Computed values

compound & symmetry & method & result \\
\hline
orthorhombic CrNi8Si2 & Immm & r2SCAN & unit cell volume 241.8 Å³; number of formula units Z 2 \\
rhombohedral CdS & R3m & HSE06 & unit-cell volume (hexagonal axes) 460.1 Å³; number of formula units Z 9 \\
tetragonal LaZrPd2 & P4/mmm & PBEsol & unit-cell volume 83.17 Å³; number of atoms in the cell 4 \\
orthorhombic TbY3V4O16 & C222 & r2SCAN & unit cell volume (48 atoms) 640.3 Å³ \\
IrO3 & Cmcm & r2SCAN+rVV10 & unit-cell volume (16 atoms) 188.2 Å³ \\
orthorhombic Tm2CrB2 & Pnma & PBE & conventional cell volume (20 atoms) 348.2 Å³ \\
orthorhombic Ni4B3 & - & HSE06 & volume of the conventional unit cell (Z = 4) 228.2 Å³ \\
hexagonal Ti4In3 & P6_3/m & r2SCAN & unit cell volume 269.2 Å³; number of atoms in the cell 14 \\
cubic HgSnBi2 & Fm-3m & PET-OMat-S (machine-learned potential) & volume of the conventional unit cell (16 atoms) 468.3 Å³ \\
tetragonal Sr2CaTi3O9 & P4/mmm & PBEsol & volume of the conventional unit cell 174.5 Å³; number of atoms in the cell 15; volume per atom 11.63 Å³ \\
rhombohedral Gd4Ir9Si5 & R-3m & PBE+U & unit-cell volume (hexagonal axes) 917.5 Å³; number of atoms in the cell 54 \\
anti-CdI2-type Ti2O & - & GFN1-xTB (tight binding) & unit cell volume (3 atoms) 37.58 Å³; volume per atom 12.53 Å³ \\
trigonal PbSn2Te3 & P-3m1 & PET-OMAD-S (machine-learned potential) & volume of the unit cell 190.6 Å³; number of atoms in the cell 6 \\
tetragonal Ni4Zn3Al & I4/mmm & HSE03 & unit cell volume (Z = 2) 189.2 Å³ \\
Ag4SrSe2I2 & P4/mmm & PET-OMat-S (machine-learned potential) & unit cell volume 282.7 Å³; number of formula units Z 1; volume per atom 31.41 Å³ \\
tetragonal YTiMnGe2 & I-4m2 & r2SCAN & cell volume V (Z = 2) 185.4 Å³ \\
LiAgIn2Se4 & Aem2 & r2SCAN & unit cell volume 875.8 Å³; number of formula units Z 4 \\
cubic ordered Ga0.5Al0.5F2 & F-43m & PBE & unit cell volume (24 atoms) 904.1 Å³ \\
triclinic (NH4)3RbSn4Cl8F4 & P1 & HSEsol & unit-cell volume 576.3 Å³; number of formula units Z 1; volume per atom 18.01 Å³ \\
hexagonal NbPdSi & P6_3/mmc & PBEsol & volume of the unit cell (Z = 2) 89.61 Å³ \\
monoclinic ScLaSe3 & P2_1/m & r2SCAN & conventional cell volume (Z = 2) 274.4 Å³ \\
TlCdBr2Cl & P4/mmm & r2SCAN+rVV10 & unit-cell volume (5 atoms) 151.1 Å³; volume per atom 30.21 Å³ \\
CaF2 & Fm-3m & optPBE-vdW & conventional cell volume 167.3 Å³; number of formula units Z 4 \\
orthorhombic ordered InCl0.5I0.5 & Amm2 & rev-vdW-DF2 & cell volume V (8 atoms) 269.7 Å³ \\
orthorhombic FeVO3 & Pna2_1 & r2SCAN+U & cell volume 427.2 Å³; number of atoms in the cell 40; volume per atom 10.68 Å³ \\
PbCdSe2 & P3m1 & PBEsol & volume of the unit cell (Z = 1) 131.3 Å³ \\
rhombohedral Ge2SiN4 & R3m & vdW-DF-C09 & volume of the unit cell (hexagonal axes, Z = 6) 405.5 Å³ \\
BaPt3Zn2 & P6/mmm & optB86b-vdW & unit cell volume 112.8 Å³; number of formula units Z 1; volume per atom 18.80 Å³ \\
orthorhombic Tb4GaSbS9 & Aea2 & vdW-DF3-opt2 & volume of the unit cell (120 atoms) 2596 Å³ \\
tetragonal La3Ni2N3Sb2 & I4/mmm & PBEsol & unit-cell volume 355.8 Å³; number of formula units Z 2 \\
trigonal Zr2Au4Cd3 & P-3m1 & HSE06 & cell volume (Z = 1) 174.7 Å³ \\
rhombohedral ReSTe & R3m & PBE+D3(BJ) & unit-cell volume (hexagonal axes, 9 atoms) 178.5 Å³; volume per atom 19.84 Å³ \\